Task: estimate the DFT-r2SCAN result for Pd2PtCd2O8 (C2/m).
Answer: cell volume V (Z = 2) 328.5 Å³ and volume per atom 12.63 Å³

Q: What does RPBE give for IrCuGe2 (Pnnm)?
A: The cell volume V (Z = 2) is 132.8 Å³ and the volume per atom is 16.60 Å³.

Q: What does DFT-r2SCAN give for Cu2InGaTe4 (I-4)?
A: The cell volume V (16 atoms) is 461.0 Å³ and the volume per atom is 28.81 Å³.

Task: estimate the DFT-PBE result for Ti3Cr7Si6 (P-62m).
Answer: cell volume V (16 atoms) 207.4 Å³